CaZrO3 (calcium zirconium oxide) (space group Pbam, orthorhombic) / DFT-r2SCAN / Psp 0.0 μC/cm²